DFT results

| formula | symmetry | theory | SOC-induced split-off energy of the valence band [eV] | valence-band spin splitting [meV] | spin-orbit-induced spin splitting in the conduction band [meV] | spin-splitting coefficient α for conduction electrons [eV Å] |
|---|---|---|---|---|---|---|
| tetragonal Cu2MgSiTe4 | No. 121 | r2SCAN + spin-orbit coupling | 0.48 | 0.00 | 5 | 0.24 |